First-principles data

[r2SCAN] monoclinic Ca5(BO3)3F [Cm]: electron Frohlich coupling = 3.48, electron polaron binding = 194 meV, electron polaron mass = 1.3 m_e, hole Frohlich coupling = 8.86, mean longitudinal polar phonon = 53 meV
[r2SCAN + spin-orbit coupling] tetragonal lithium tellurate [P4122], conduction electrons: highest power factor over relaxation time (300 K) = 3.2 ×10¹⁰ W/(m K² s), highest power factor over relaxation time (600 K) = 8.5 ×10¹⁰ W/(m K² s), highest power factor over relaxation time (900 K) = 15 ×10¹⁰ W/(m K² s)
[r2SCAN+rVV10 shifted to the HSE06 gap] triclinic CsPuSiS4 [P-1]: refractive index at long wavelengths = 2.07, electronic permittivity = 4.29, refractive index at 589 nm = 2.14, birefringence at long wavelengths = 0.089, birefringence at 589 nm = 0.115, Abbe number = 18
[r2SCAN+rVV10] triclinic C12H17FN2O3 [P-1]: mean electron effective mass = 2.50 electron masses
[r2SCAN] Ag2NiMn2S6 [C2/m]: elastic constant (C46) = 1.9 GPa
[r2SCAN+U] tetragonal plutonium oxyfluoride [P4/nmm]: sizes of spin moments (with spin-orbit coupling, Pu) = 4.24 μB
[r2SCAN] cubic CuPtSb [F-43m]: resistivity at 300 K = 26.8 μΩ cm
[HSE06] monoclinic tellurium dioxide [C2/c], F substituting for O (F_O): transition level above valence band (+1/-1) = 2.68 eV, transition level below conduction band (+1/-1) = 1.09 eV
[r2SCAN+rVV10] monoclinic Cs2Au2UTe4 [C2/m]: states at the Fermi level = 0.28 per eV per atom
[r2SCAN+rVV10] monoclinic C8H10O8P2U [P21/c]: rms displacement at 298 K (U, a) = 0.098 Å, rms displacement at 298 K (U, b) = 0.103 Å, rms displacement at 298 K (U, c) = 0.117 Å, rms displacement at 298 K (H, a) = 0.187 Å, rms displacement at 298 K (H, b) = 0.200 Å, rms displacement at 298 K (H, c) = 0.213 Å
[r2SCAN] monoclinic ordered TlBr0.8I0.2 [C2/m], +3% biaxial strain in the (001) plane, other dimensions held (remark: doubtful): mean electron effective mass = 0.35 electron masses
[r2SCAN] K3ErV2O8 [P-3m1]: field gradient Vzz (V) = -2.77 ×10²¹ V/m², field gradient's asymmetry (V) = 0.00, quadrupole coupling size (V) = 3.48 MHz, highest NQR line (V) = 0.746 MHz